Calculated properties

| Crystal | Symmetry | Case | Theory | Remark | Result |
|---|---|---|---|---|---|
| LaTeO3F | P-1, #2 | uniaxial strain ε = +1% along [100] | PBEsol | - | ε(0) 9 |
| VNi | P2_1/m, #11 | +1.6% [010] uniaxial strain, lateral dimensions fixed | MEAM (force field) | - | lowest zone-center optical phonon frequency (negative if imaginary) 152.3 cm-1 |
| CaFeNiAs2 | - | (100) film, about 8 Å thick, with Bi for the outermost As | HSE06 | - | theoretical VBM–CBM gap 0.0 eV |
| Ir7Cu | Fm-3m | - | r²SCAN | - | formation energy per atom 0.1 eV/atom |
| RbNa2As | Pmmn, #59 | - | r²SCAN+rVV10 | - | n-type DOS effective mass 0.12 m0; conduction band effective density of states Nc at 300 K 1.1e+18 cm⁻³; energy separation between the two lowest conduction bands 0.92 eV; mh* 1.2 m0; hole DOS mass mdh 3.0 m0; VB effective density of states at 300 K 1.3e+20 cm⁻³ |
| Cu2PO4 | P-1, #2 | - | r²SCAN | - | formation energy per atom -1.5 eV/atom |
| T1-Mo5Si3 | - | - | RPBE | - | RPBE adsorption energy of N -1.55 eV |
| Ca3ZnGa3 | C2/m | - | r²SCAN | - | zz component of the Zn electric-field-gradient tensor in its principal axis system 4.05 ×10²¹ V/m²; η of the EFG at Zn 0.20; magnitude of CQ(Zn) 11.9 MHz; frequency of the uppermost Zn NQR line 3.55 MHz |
| TiVSn2S8 | P-3m1, #164 | - | PBEsol+DMFT | - | largest paramagnetic-state d-shell local moment at long times 0.894 Bohr magnetons; largest instantaneous d-shell moment m_inst 1.886 Bohr magnetons; ratio of the quasiparticle effective mass to the band mass 1.829 |
| 9M-BaIrO3 | - | nitrogen-on-oxygen substitution (site 1 of 6), 1 of 18 replaced | GAM | - | density of electronic states g(E) within roughly 0.4 eV on either side of the Fermi level 0.467 states/eV per atom; spin polarization ratio near the Fermi energy -8.53 %; total magnetic moment per cell 0.653 Bohr magnetons; largest local spin magnetic moment μ_spin 0.372 Bohr magnetons |
| Co6AlGe | P4/mmm, #123 | interstitial hydrogen atom | r²SCAN | - | E_bind (single H interstitial) -0.79 eV; volume change on inserting one H atom 3.0 Å³; Δμ_tot of the cell upon incorporation of a single H atom -0.18 Bohr magnetons |
| BaBeF4 | Pnma, #62 | - | r²SCAN+rVV10 | - | G 22 GPa; Young's modulus (Y) 59 GPa |
| La4Pd3Zn | Pmm2, #25 | - | r²SCAN | - | electronic DOS at the Fermi energy 0.78 per eV per atom |
| YIn3S6 | P2_1/m, #11 | - | r²SCAN | - | √⟨u_a²⟩ of Y at 298 K 0.090 Å; r.m.s. amplitude of vibration of yttrium parallel to the b axis at 298 K 0.081 Å; r.m.s. amplitude of thermal vibration of Y along the c-axis at T = 298 K 0.095 Å; √⟨u_a²⟩ of In at 298 K 0.102 Å; r.m.s. amplitude of vibration of indium parallel to the b axis at 298 K 0.099 Å; r.m.s. amplitude of thermal vibration of In along the c-axis at T = 298 K 0.120 Å |
| Ca2RhAl3 | P63/mmc | (10-10) surface, 4.8 Å film | HSE06 | doubtful | density of electronic states g(E) within roughly 0.2 eV on either side of the Fermi level 0.729 states/eV per atom |
| CrRu2Pt3 | Amm2, #38 | - | r²SCAN-L | - | density of electronic states g(E) within roughly 0.4 eV on either side of the Fermi level 1.122 states/eV per atom |
| I4/mmm TiAl3(112) on R-3 BaSnF6(10-10) | - | - | r²SCAN+rVV10 with HSE06 band edges | this method failed a lab check: a barrier's change between two metals on one substrate | ΦBn 1.30 eV; ΦBp 6.45 eV |
| HfNiIr2 | P4/mmm, #123 | - | r²SCAN | - | density of states at the Fermi level with spin-orbit coupling 0.62 per eV per atom; atomisation energy per atom including spin-orbit effects 6.57 eV/atom |
| ZrNbMn4 | C2/m, #12 | - | r²SCAN | - | G 89.6 GPa; Young's modulus (Y) 203 GPa; Poisson's coefficient ν 0.13; density 7.16 g/cm^3; bulk modulus (K) 92.4 GPa; AU 0.06 |
| GaAs | - | sulfur-on-arsenic substitution neighboring a silicon-on-gallium substitution | r²SCAN | - | association energy (energy cost of separating the pair) for (S_As-Si_Ga)^+2 formed from S_As^+1 + Si_Ga^+1 -0.59 eV |
| BaMoO4 | I41/amd | - | HSE06 | - | optical permittivity ε_opt 2.90; refraction index 1.70; refractive index anisotropy (Δn) 0.111; sub-bandgap reflectance 0.068; electronic dipole polarizability 10.6 Å³ per formula unit |
| ordered CuGaSe1.5S0.5 | C2, #5 | - | r²SCAN | signs depend on the cell's orientation | r43 (electronic contribution) -2.08 pm/V; r32 (electronic contribution) -2.04 pm/V; r63 (electronic contribution) -1.71 pm/V; r12 (electronic contribution) 1.56 pm/V; r52 (electronic contribution) -1.69 pm/V; r41 (electronic contribution) -1.70 pm/V |
| ScTaP2 | P4/mmm, #123 | cell parameters taken from ScZrP2 | PBEsol | - | density of electronic states g(E) within roughly 0.2 eV on either side of the Fermi level 0.540 states/eV per atom; average Fermi velocity 6.373 10⁵ m/s; direction-averaged Drude plasma frequency 5.983 eV; intraband plasma energy for polarisation parallel to the basal plane 5.864 eV; ħω_p,c 6.214 eV; direction-averaged ρλ 9.503 10⁻¹⁶ Ω m² |
| In4GaAlSb6 | C2, #5 | tin-on-indium substitution (site 1 of 4), 8.33% Sn substitution | MS1 | - | density of electronic states g(E) within roughly 0.4 eV on either side of the Fermi level 0.403 states/eV per atom |
| SrPd3Rh4O12 | Im-3, #204 | - | r²SCAN | - | unscreened plasma energy of the conduction electrons 1.57 eV; absorptance averaged over the solar spectrum in the opaque limit 65 %; visible light transmission (VLT) through a 10 nm film 44 %; average interband ε₂ between 800 and 2500 nm 7.4 |
| ordered Cd0.2Zn0.8Se0.8S0.2 | R3m, #160 | - | r²SCAN+rVV10 | - | G 26 GPa; Young's modulus (Y) 69 GPa |
| NaCuC2 | P4/mmm, #123 | uniaxial strain ε = +1% along [100] | r²SCAN+D4 | doubtful | mean clamped-ion dielectric constant 4.587; orientationally averaged refractive index in the long-wavelength limit 2.142 |
| ordered Mg0.25Cd0.75O | Pmmm, #47 | lithium-on-magnesium substitution | DD-RSH-CAM | further charges may be stable | trap level Et − Ev (-1/+1) 0.72 eV; trap depth Ec − Et (-1/+1) 1.36 eV |
| ordered Cs1.5Rb0.5PdTe2 | C2, #5 | at p = 4 GPa | r²SCAN+D3(BJ)-ATM | - | theoretical min. direct gap 1.130 eV |
| BaSb2O(BO3)2 | P6_3/m, #176 | - | r²SCAN+rVV10 | - | formation energy per atom -2.2 eV/atom |
| C15 HfFe2 | - | - | r²SCAN | - | Hf 5d PDOS per atom integrated over occupied states 3.2; hafnium 5d band centre (filled states only, Fermi level at zero) -2.40 eV; Fe 3d PDOS per atom integrated over occupied states 6.7; iron 3d band centre (filled states only, Fermi level at zero) -2.52 eV |
| barite-type CaSO4 | Pnma, #62 | - | HSE06 | - | theoretical min. direct gap 8.16 eV; theoretical Eg^SOC 8.14 eV |